DFT results

Zr2MoPt (space group Fm-3m) by HSE06 hybrid DFT -> lowest optical phonon at the zone centre (negative if imaginary) 149.2 cm⁻¹